Sr2Pd12P7 (space group P-3) / r²SCAN / volume of the conventional unit cell (Z = 1): 337.1 Å³ / volume per atom: 16.05 Å³
Si4SnGe3 (space group P-43m) / PET-OMat-S (machine-learned potential) / cell volume: 187.1 Å³ / number of formula units Z: 1
ZnN2O6 (space group Pa-3) / GGA-PBEsol / unit cell volume (36 atoms): 419.1 Å³
β-quartz silicon dioxide / PBEsol+D3(BJ) / volume of the conventional unit cell (Z = 3): 123.3 Å³
CrCoTe2Br2 (space group P-1) / rVV10 / volume of the conventional unit cell (12 atoms): 304.1 Å³
Cs4Sn3PbI12 (space group I4/m) / GGA-PBE / cell volume: 1976 Å³ / number of atoms in the cell: 40
Y3Fe7Si2 (space group R-3m) / r²SCAN / volume of the unit cell (hexagonal axes, 36 atoms): 559.4 Å³
Ca2HfS4 (space group Cmmm) / r²SCAN / cell volume: 348.0 Å³ / number of formula units Z: 2
YAG (yttrium aluminum garnet) / revPBE / unit cell volume (160 atoms): 1808 Å³
MnPdCu6 (space group Fm-3m) / r²SCAN / unit cell volume (32 atoms): 396.5 Å³
Pt3Ge2 (space group Cmcm) / r²SCAN / volume of the unit cell (Z = 4): 323.6 Å³
Nb8Si (space group I4/mmm) / mBEEF / unit cell volume (18 atoms): 307.1 Å³ / volume per atom: 17.06 Å³
HfV2H4 (space group I41/a) / GGA-PBE / unit cell volume (28 atoms): 229.7 Å³
HfTa2W4 (space group R-3m) / r²SCAN / cell volume V (hexagonal axes, Z = 18): 2250 Å³
MgAl2B6 (space group P6/mmm) / rSCAN / cell volume V: 77.51 Å³ / number of atoms in the cell: 9
TaVB4 (space group P6/mmm) / r²SCAN / volume of the conventional unit cell (6 atoms): 50.70 Å³
Cr2TaO6 (space group P42/mnm) / r²SCAN / volume of the conventional unit cell: 185.9 Å³ / number of formula units Z: 2
Ag5Fe3Al2S10 (space group Pm) / r2SCAN+rVV10 / volume of the unit cell (20 atoms): 413.4 Å³
Rb2AgInCl6 (space group R-3) / r2SCAN+rVV10 / unit cell volume (hexagonal axes): 819.3 Å³ / number of formula units Z: 3
CaPdF4 (space group I4/mcm) / CHGNet 0.3.0 (machine-learned potential) / volume of the unit cell: 337.8 Å³ / number of atoms in the cell: 24
Zr3Al5Sn2 (space group Cmmm) / r²SCAN / unit-cell volume (Z = 2): 390.4 Å³
indium(I) bromide (InBr) (space group Cmcm) / r2SCAN+rVV10 / volume of the unit cell (8 atoms): 250.2 Å³
Fr2SeS2 (space group Cmc21) / rMS-RPBEl / conventional cell volume (20 atoms): 869.1 Å³ / volume per atom: 43.45 Å³
spinel Y2CdSe4 / r²SCAN / unit cell volume: 1615 Å³ / number of atoms in the cell: 56 / volume per atom: 28.84 Å³
LaSe2 (space group C2/m) / r²SCAN / unit cell volume (12 atoms): 357.4 Å³ / volume per atom: 29.78 Å³
Ra6TmAc(BO3)6 (space group R-3) / PBE0 / volume of the conventional unit cell (hexagonal axes): 1509 Å³ / number of formula units Z: 3 / volume per atom: 15.72 Å³
Cd2HgS2Te (space group I-4m2) / r²SCAN / volume of the conventional unit cell (Z = 2): 343.5 Å³
Fe3GeO5 (space group Pmn21) / PBE+U / volume of the unit cell (18 atoms): 220.5 Å³
FeH(OH)F2·H2O (space group C2/m) / r2SCAN+rVV10 / volume of the unit cell (36 atoms): 294.1 Å³
C14 Laves phase ScTc2 (space group P63/mmc) / GGA-PBEsol / volume of the unit cell: 197.0 Å³ / number of formula units Z: 4
Ag4Au2Bi (space group Cmcm) / r²SCAN / conventional cell volume: 551.6 Å³ / number of formula units Z: 4
CuSn4 (space group Ccce) / r²SCAN / conventional cell volume: 479.3 Å³ / number of atoms in the cell: 20